First-principles data

At the r2SCAN+rVV10 level, MgHgBr2 [P-3m1] shows a net magnetic moment per formula unit of 0.00 μB.
At the r2SCAN+D3 level, cubic Laves phase HfCo2 shows a net moment of 2.02 μB per formula unit.
According to r2SCAN+rVV10, BaMgS2 [R-3m] has a total magnetic moment of 0.00 μB per formula unit.
At the r2SCANh level, Gd2MgZrO6 [P21/c] shows a magnetic moment of 0.00 μB/formula unit.